First-principles data

Compound; Symmetry; System; Theory; Remark; Result
NiMg3O4; Pm-3m; -; hybrid DFT (HSE06); -; calculated min. direct gap 5.48 eV
Zr3Pt3ZnAl2; Amm2; -; DFT (r2SCAN); metallic, and in good metals electrons carry most of the heat; "Pugh's ratio B/G 3.04; longitudinal sound velocity vL 4.81 km/s; transverse sound velocity 2.30 km/s; vm 2.59 km/s; Debye temperature 296 K; κ_min 0.77 W/mK"
BeHg4Se5; I-4; antisite Hg on the Se sublattice, 8g site at (0.08, 0.82, 0.79), under growth conditions most favorable to the defect; r2SCAN+rVV10 with HSE06 band edges; -; "formation energy E_f of the defect with charge +2 for a Fermi level at the top of the valence band -0.20 eV; formation energy E_f of the defect with charge +1 for a Fermi level at the top of the valence band 0.41 eV; formation energy E_f of the defect with charge 0 for a Fermi level at the top of the valence band 1.02 eV"
SnRb2Te3; P-1; -; r2SCAN+rVV10; -; "electron density-of-states effective mass 2.1 mₑ; conduction band effective density of states Nc at 300 K 7.8e+19 per cm³; energy of the next conduction band above the lowest one 0.47 eV; hole effective mass mh* 1.3 mₑ; mh* (DOS) 3.3 mₑ; valence-band effective DOS at 300 K 1.5e+20 per cm³"
Mg5S2Se3; Imm2; -; DFT (PBEsol); -; enthalpy of formation -1.3 eV per atom
C6H4ClNO; P2_1; under 1 GPa; HSE06+D3(BJ); -; calculated min. direct gap 2.595 eV
AcK2CsCl6; P2_1/c; -; r2SCAN+rVV10; -; calculated Eg^dir (with SOC) 5.58 eV
SnH2F2; P2_1; -; hybrid DFT (HSE06); -; calculated band gap Eg 4.7 eV
lonsdaleite silicon; -; 600 K; DFT (r2SCAN); -; "50% thermal conductivity accumulation frequency 112 cm^-1; 90% thermal conductivity accumulation frequency 241 cm^-1"
Cr2GeVS6; R3; -; hybrid DFT (HSE06); -; calculated min. direct gap 1.12 eV
GaYSi; Imma; -; DFT (r2SCAN); -; "CIE L* 80; CIELAB a* 0.00; CIELAB b* 6; colour coordinate C* (CIELAB) 6"
ScPdSb(100) (F-43m) deposited on gold(I) bromide (001) (P4_2/ncm); -; -; r2SCAN+rVV10; -; "W_sep 0.37 J m-2; shortest distance across the interface 2.91 Å; interfacial dipole 0.05 eV"
fergusonite erbium tantalate; C2/c; -; hybrid DFT (HSE06); 4f levels left out; calculated band gap Eg 5.8 eV
SrBPO5; P3121; -; hybrid DFT (HSE06); -; "calculated min. direct gap 7.43 eV; calculated SOC-corrected band gap 7.43 eV"
NdHg(110) (Pm-3m) contact on hafnium silicate (101) (I4_1/amd); -; -; r2SCAN+rVV10 with HSE06 band edges; "this method failed a lab check: a barrier's change between two metals on one substrate; 4f levels left out"; "Ec − EF at the interface 2.30 eV; EF − Ev at the interface 4.99 eV"
Be4CdTe5; I-4m2; -; r2SCAN+rVV10; -; compression modulus 57 GPa
C20H22N2O10; P-1; -; r2SCAN+rVV10; -; "energy above the convex hull 184 meV per atom; E_coh per atom 4.95 eV per atom; mass density 1.63 g/cm3"
Lu4Ba3O9; R3; -; DFT (r2SCAN); -; single-crystal elastic constant C15 2.6 GPa
AlGaCuO4; P4_122; -; DFT (r2SCAN); -; enthalpy of formation -2.1 eV per atom
AgSeF5; Cc; CB electrons; HSE06 with spin–orbit coupling; -; "peak relaxation-time-normalized power factor at 300 K 9.5 ×10¹⁰ W/(m K² s); peak relaxation-time-normalized power factor at 600 K 20 ×10¹⁰ W/(m K² s); peak relaxation-time-normalized power factor at 900 K 26 ×10¹⁰ W/(m K² s)"
UTl2O6; P321; -; DFT (r2SCAN); -; compression modulus 124 GPa
Sr3Te2Se; P-3m1; -; r2SCAN+rVV10; -; "single-crystal elastic constant C11 70.9 GPa; single-crystal elastic constant C12 19.9 GPa; single-crystal elastic constant C13 27.5 GPa; single-crystal elastic constant C33 63.6 GPa; single-crystal elastic constant C44 33.9 GPa; single-crystal elastic constant C14 10.6 GPa"
Ca2Zn(PO4)2·2H2O; P-1; -; hybrid DFT (HSE06); -; calculated band gap Eg 6.9 eV
FeWNb14; P4/mmm; -; DFT (r2SCAN); -; calculated SOC-corrected band gap 0.00 eV
CsH4I3; C2/m; -; r2SCAN+rVV10; -; average electron effective mass 0.82 mₑ
SnAu2BaSeS3; P1; CB electrons; r2SCAN with spin–orbit coupling; The undoped crystal's own electrons and holes change the coefficient by 10 μV/K or more up to 10¹⁸ per cm³ at 900 K, and the second set's often at heavier doping and lower temperature too. Those values hang on the gap, and on giving electrons and holes the same relaxation time. r2SCAN usually makes a gap too narrow. HSE06 gives these bands a gap of 1.42 eV; "peak relaxation-time-normalized power factor at 300 K 5.8 ×10¹⁰ W/(m K² s); peak relaxation-time-normalized power factor at 600 K 11 ×10¹⁰ W/(m K² s); peak relaxation-time-normalized power factor at 900 K 16 ×10¹⁰ W/(m K² s)"
Ru5VTa2; Pbam; -; DFT (r2SCAN); -; "CIE L* 81; CIELAB a* -1; CIELAB b* -1; colour coordinate C* (CIELAB) 1"
TlTaP2O8; P-3m1; -; DFT (r2SCAN); -; "energy above the convex hull 8 meV per atom; E_coh per atom 5.76 eV per atom; mass density 4.94 g/cm3; energy of formation including the spin-orbit interaction -2.448 eV per atom"
AlScTeO6; P-31c; antisite Al on the Sc sublattice, at the chemical potential limit most favorable to the defect; r2SCAN with HSE06 band edges; further charges may be stable; "formation energy E_f of the defect with charge +2 for a Fermi level at the top of the valence band 1.32 eV; formation energy E_f of the defect with charge +1 for a Fermi level at the top of the valence band 0.43 eV; formation energy E_f of the defect with charge 0 for a Fermi level at the top of the valence band 1.43 eV"
AlCd2AgO4; I-42m; -; B3LYP; -; magnetic moment per atom 0.0 μB per atom
Ta3Mo5; R32; -; PBEsol+DMFT; -; calculated band gap Eg 0.0 eV
Sn2Cu3Si3P6; I-43m; -; DFT (r2SCAN); -; "mass density 4.60 g/cm3; E_coh per atom 3.89 eV per atom"